HSE06 predicts that Zn substituting for Ga in Sc2Ni4GaGe3 [P-4m2] (1 in 4) has an electronic density of states near the Fermi level (within about 0.4 eV) of 0.454 states/eV per atom.

r2SCAN gives LiGdPdSn [F-43m] an elastic stiffness constant C11 of 132 GPa, an elastic stiffness constant C12 of 64.1 GPa and an elastic stiffness constant C44 of 60.1 GPa.

r²SCAN+D3(BJ) predicts that monoclinic SnPtS2Te2 [P2/m] has a calculated bandgap of 0.32 eV.

Experimentally, AgInS2 (I-42d) has a band gap of 1.9 eV (chalcopyrite, 298 K, low-temperature form). r²SCAN+rVV10 gives tetragonal silver indium disulfide a calculated bandgap of 0.78 eV.

r²SCAN+rVV10 gives monoclinic Bi2Sn3S6 [C2/m] a valence-band hole effective mass at an angle of 7° to a of 0.19 m0, a b-axis hole effective mass of 0.21 m0 and a m* of holes at 7° from the normal to (001) of 0.54 m0.

r²SCAN+rVV10 predicts that a chemically disordered alloy of B0.946Al0.054N [P63/mmc] (remark: The cell didn't keep the structure that is given, since its atoms moved up to 1.0 Å from their sites, so its values are those of a distorted form) has a V/N of 9.0 Å3/atom.

r2SCAN predicts that monoclinic Ag3P11 [Cm] has a r2SCAN λep at a hole doping of 0.05 h⁺/atom of 0.599, an ω_log (r2SCAN, 0.05 holes/atom) of 11.0 meV, a superconducting critical temperature Tc at a hole doping of 0.05 per atom (anisotropic theory, r2SCAN) of 2.6 K and a r2SCAN superconducting transition temperature at a doping of 0.05 holes per atom of 2.3 K.

r²SCAN+rVV10 predicts that K5H3Cl2 [C2/m] has a calculated bandgap of 3.86 eV.

r²SCAN+rVV10 gives Ni(111)/orthorhombic perovskite-structured SrHfO3(001) a film–substrate separation of 1.74 Å.

r2SCAN gives Ba3MgRu2O9 [P63/mmc] (at 300 K) a cubic-to-harmonic force ratio in percent at classical thermal displacements of 16, a percentage of the inverse lifetime of heat-carrying phonons due to four-phonon collisions of 7 and a coherences' conductivity κC as a percentage of total lattice thermal conductivity of 9.

MACE-MPA-0 (machine-learned potential) gives Ag4CuAu3Bi4 [I-42m] (on the lattice of Ag4CuAu3Sb4) a min. optical phonon freq. at Γ (imag. as negative) of 13.64 1/cm.

r²SCAN+rVV10 predicts that monoclinic La4RhIrTe2 [P2/m] has an average net Bader charge per La atom of 1.50 e, an average net Bader charge per Rh atom of -1.66 e, an average net Bader charge per Ir atom of -1.83 e and an average net Bader charge per Te atom of -1.25 e.